PET-OMat-S (machine-learned potential) predicts that Pd2Fe (#62) has a unit cell volume (Z = 4) of 174.0 Å³.

PBEsol gives ordered CdSe0.5Te0.5 (#129) a unit cell volume (8 atoms) of 196.8 Å³.

r2SCAN gives Pd12IrFe3 (#123) a unit cell volume (16 atoms) of 232.2 Å³.

r2SCAN gives MoCr2WHf2 (#12) a unit cell volume of 195.8 Å³ and a number of formula units Z of 2.

r2SCAN predicts that Zn3Ni7 (#12) has a unit cell volume (20 atoms) of 222.4 Å³.

r2SCAN gives AlGa3As2P2 (#35) a unit cell volume (16 atoms) of 344.3 Å³ and a volume per atom of 21.52 Å³.

PET-MAD-S 1.6 (machine-learned potential) predicts that TaInLiP3 (#40) (remark: doubtful: it relaxed to a cell whose proportions differ from the given one's by over 8%) has a unit cell volume of 529.3 Å³ and a number of atoms in the cell of 24.

r2SCAN predicts that B1 InN has a unit cell volume of 101.3 Å³ and a number of atoms in the cell of 8.